Ru0.25Mn0.75Si (P213), random alloy by r²SCAN -> mixing energy 4.6 meV/atom, interaction parameter 0.050 eV per shared site, net spin moment 0.88 μB/atom, density 6.38 g/cm³, volume above Vegard's law 1.5 %
LaCu0.75Ga0.25O3 (R-3c), random alloy by r²SCAN -> mixing energy 12.6 meV/atom, interaction parameter 0.335 eV per shared site, net spin moment 0.00 μB/atom, density 7.22 g/cm³, volume above Vegard's law 0.2 %
ZrGe0.5Si0.5 (Pnma), random alloy by r²SCAN -> mixing energy 5.9 meV/atom, interaction parameter 0.047 eV per shared site, density 6.45 g/cm³, volume above Vegard's law -0.1 %
GdTi0.75Mn0.25O3 (Pnma), random alloy by r2SCAN+U -> mixing energy -35.3 meV/atom, interaction parameter -0.941 eV per shared site, net spin moment 1.05 μB/atom, density 7.08 g/cm³, volume above Vegard's law 1.3 %
MgSe$_{0.756}$Te$_{0.244}$ (F$\bar{4}$3m), substitutionally disordered alloy by r2SCAN+rVV10 -> mixing energy 11.8 meV/atom, interaction parameter 0.128 eV per shared site, density 3.46 g/cm³, volume above Vegard's law -0.2 %
GeTe$_{0.062}$Se$_{0.938}$ (Pnma), substitutionally disordered alloy by r2SCAN+rVV10 -> mixing energy 4.4 meV/atom, interaction parameter 0.149 eV per shared site, density 5.34 g/cm³, volume above Vegard's law 0.8 %
Cd0.938Sn0.062S (P63mc), random alloy by r2SCAN+rVV10 -> mixing energy 14.5 meV/atom, interaction parameter 0.494 eV per shared site, density 4.75 g/cm³, volume above Vegard's law -0.3 %
SrRh$_{1.5}$Ag$_{0.5}$Ge$_2$ (I4/mmm), substitutionally disordered alloy by r²SCAN -> mixing energy 63.1 meV/atom, interaction parameter 0.842 eV per shared site, density 7.47 g/cm³, volume above Vegard's law -0.3 %
MgBi$_{0.714}$Ta$_{1.286}$O$_6$ (P4$_2$/mnm), substitutionally disordered alloy by r²SCAN -> mixing energy 14.6 meV/atom, interaction parameter 0.285 eV per shared site, density 7.81 g/cm³, volume above Vegard's law 0.1 %
Ag$_{0.5}$Cu$_{1.5}$O (Pn$\bar{3}$m), substitutionally disordered alloy by r²SCAN -> mixing energy -8.3 meV/atom, interaction parameter -0.067 eV per shared site, density 6.56 g/cm³, volume above Vegard's law 0.2 %
Cu$_2$SiSe$_{2.688}$S$_{0.312}$ (Cc), substitutionally disordered alloy by r²SCAN -> mixing energy 3.8 meV/atom, interaction parameter 0.081 eV per shared site, density 5.14 g/cm³, volume above Vegard's law 0.0 %
RhZn$_{0.267}$Al$_{0.733}$ (Pm$\bar{3}$m), substitutionally disordered alloy by r²SCAN -> mixing energy -53.7 meV/atom, interaction parameter -0.549 eV per shared site, density 8.82 g/cm³, volume above Vegard's law -0.3 %
PtFe$_{0.75}$Cu$_{2.25}$ (Pm$\bar{3}$m), substitutionally disordered alloy by r²SCAN -> mixing energy 7.5 meV/atom, interaction parameter 0.053 eV per shared site, net spin moment 0.67 μB/atom, density 12.42 g/cm³, volume above Vegard's law 0.3 %
LaY$_{0.25}$V$_{0.75}$O$_3$ (Pnma), substitutionally disordered alloy by r2SCAN+U -> mixing energy 33.1 meV/atom, interaction parameter 0.883 eV per shared site, density 6.33 g/cm³, volume above Vegard's law 0.8 %
Ga$_{0.375}$In$_{0.625}$Se (P$\bar{6}$m2), substitutionally disordered alloy by r2SCAN+rVV10 -> mixing energy 12.4 meV/atom, interaction parameter 0.105 eV per shared site, density 5.32 g/cm³, volume above Vegard's law 0.4 %
Mg$_{0.75}$Zn$_{0.25}$TiO$_3$ (R$\bar{3}$), substitutionally disordered alloy by r²SCAN -> mixing energy -0.7 meV/atom, interaction parameter -0.020 eV per shared site, density 4.23 g/cm³, volume above Vegard's law 0.0 %
Hf$_{0.5}$Zr$_{0.5}$VSi (P4/nmm), substitutionally disordered alloy by r²SCAN -> mixing energy 1.0 meV/atom, interaction parameter 0.013 eV per shared site, net spin moment 0.00 μB/atom, density 7.37 g/cm³, volume above Vegard's law 0.0 %
Cr$_{0.5}$Bi$_{1.5}$Te$_3$ (R$\bar{3}$m), substitutionally disordered alloy by r2SCAN+rVV10 -> mixing energy 17.6 meV/atom, interaction parameter 0.235 eV per shared site, net spin moment 0.30 μB/atom, density 7.29 g/cm³, volume above Vegard's law 1.5 %
YMgAl$_{0.762}$Zn$_{0.238}$ (P$\bar{6}$2m), substitutionally disordered alloy by r²SCAN -> mixing energy 1.1 meV/atom, interaction parameter 0.019 eV per shared site, density 3.53 g/cm³, volume above Vegard's law -0.2 %